First-principles data

At the HSE06 level, a (001)-oriented surface of orthorhombic Ba1 Sn1 Sr1 (Pnma) (outermost layer Ba, subsurface Sn, from the bulk band edges) shows a surface electron affinity (EA) of 1.88 eV.
According to r2SCAN, tetragonal ordered Hf0.5Zr0.5SiO4 (I-4m2) (for T = 300 K) has a lattice thermal conductivity of 17 W/m·K, a monoisotopic lattice thermal conductivity of 17 W/m·K, a polycrystalline lattice thermal conductivity (100 nm grain size) of 9.6 W/m·K, a lattice thermal diffusivity of 6.7 mm²/s, an isochoric heat capacity per unit volume of 2.54 MJ/(m³ K) and an anharmonic phonon line width in % of frequency (heat-capacity-weighted average) of 0.98.
According to HSE06, a Zr dopant on a La site adjacent to an Al dopant on a La site in hexagonal La2O3 (remark: the host may rearrange around Al_La–Zr_La(+2); shallow levels aren't counted) has an upper limit of the stable charge-state range of 2 e.
According to HSE06, orthorhombic Ga2 Ge1 O5 (Pnnm) has a calculated E_gap of 4.50 eV.